## InAl2N3 in P63mc
PBE results
volume of the conventional unit cell (12 atoms): 149.0 Å³

## Au5Pb in R32
MACE-MPA-0 (machine-learned potential) results
unit cell volume (hexagonal axes): 357.8 Å³
number of formula units Z: 3
volume per atom: 19.88 Å³

## nickel ditelluride in R-3m
r2SCAN+rVV10 results
volume of the conventional unit cell (hexagonal axes): 227.2 Å³
number of atoms in the cell: 9

## aluminum vanadate in F-43m
HSE06 results
cell volume V: 498.7 Å³
number of atoms in the cell: 24

## Ti2TaNbO8 in C2/m
MACE-MPA-0 (machine-learned potential) results
conventional cell volume: 275.6 Å³
number of atoms in the cell: 24

## In5GaAl4P10 in Pm
PBEsol results
unit cell volume: 455.8 Å³
number of formula units Z: 1

## nickel in P6/mmm
PBEsol results
volume of the conventional unit cell (3 atoms): 31.79 Å³

## Co21B6Sn2 in Fm-3m
r2SCAN results
unit cell volume: 1162 Å³
number of formula units Z: 4

## Sc2GaAlN4 in I-4
PBEsol results
volume of the conventional unit cell: 200.2 Å³
number of formula units Z: 2

## TiWSi4 in Amm2
r2SCAN results
unit cell volume (Z = 2): 167.2 Å³

## TiTaRuCo in P4mm
CHGNet 0.3.0 (machine-learned potential) results
cell volume (Z = 1): 58.75 Å³

## Ca2SSe in R-3m
OFR2 results
cell volume V (hexagonal axes): 286.0 Å³
number of formula units Z: 3

## Ge4SSeTe2 in R3m
r2SCAN results
unit cell volume (hexagonal axes): 602.4 Å³
number of formula units Z: 3
volume per atom: 25.10 Å³

## Ag3Si in C2/m
PBEsol results
cell volume V: 259.0 Å³
number of atoms in the cell: 16

## TbZrSb in I4/mmm
r2SCAN+rVV10 results
conventional cell volume (Z = 4): 302.2 Å³
volume per atom: 25.18 Å³

## CaFe2P2 in I4/mmm
r2SCAN results
unit cell volume (Z = 2): 144.0 Å³